{"formula": "RbZr2(AsO4)3", "sg": "R-3c", "xc": "r²SCAN", "highest polar LO phonon frequency [cm⁻¹]": 1009}
{"formula": "cubic Sm3Sb5O12", "sg": "#217", "xc": "r²SCAN", "highest polar LO phonon frequency [cm⁻¹]": 696}
{"formula": "monoclinic PdS2O7", "sg": "#14", "xc": "r2SCAN and HSE06", "highest polar LO phonon frequency [cm⁻¹]": 1330}
{"formula": "cubic CuCr4VSe8", "sg": "#216", "xc": "r2SCAN and HSE06", "highest polar LO phonon frequency [cm⁻¹]": 301}
{"formula": "orthorhombic LiMo2O5(AsO4)", "sg": "#59", "xc": "r²SCAN", "highest polar LO phonon frequency [cm⁻¹]": 1041}
{"formula": "Ca4Ru2O9", "sg": "P21/c", "xc": "r2SCAN and HSE06", "highest polar LO phonon frequency [cm⁻¹]": 775}
{"formula": "orthorhombic Ca3GeS4", "sg": "#25", "xc": "r²SCAN", "highest polar LO phonon frequency [cm⁻¹]": 332}
{"formula": "Mg2FeSbO6", "sg": "R3", "xc": "r2SCAN+U and HSE06", "highest polar LO phonon frequency [cm⁻¹]": 752}
{"formula": "orthorhombic BaSr2MoN4", "sg": "#31", "xc": "r²SCAN", "highest polar LO phonon frequency [cm⁻¹]": 849}
{"formula": "Ba3V4O13", "sg": "C2/c", "xc": "r²SCAN", "highest polar LO phonon frequency [cm⁻¹]": 986}
{"formula": "orthorhombic MnTeO3", "sg": "#62", "xc": "r2SCAN+U and HSE06", "highest polar LO phonon frequency [cm⁻¹]": 732}
{"formula": "WTe3O12", "sg": "P2", "xc": "r²SCAN", "highest polar LO phonon frequency [cm⁻¹]": 935}
{"formula": "monoclinic K3Na(SeO4)2", "sg": "#15", "xc": "r²SCAN", "highest polar LO phonon frequency [cm⁻¹]": 952}
{"formula": "tetragonal MgGaAlO4", "sg": "#91", "xc": "r²SCAN", "highest polar LO phonon frequency [cm⁻¹]": 834}
{"formula": "Ca2ZnAsN", "sg": "P21/m", "xc": "r²SCAN", "highest polar LO phonon frequency [cm⁻¹]": 679}
{"formula": "orthorhombic Li2ZnGeO4", "sg": "#31", "xc": "r²SCAN", "highest polar LO phonon frequency [cm⁻¹]": 803}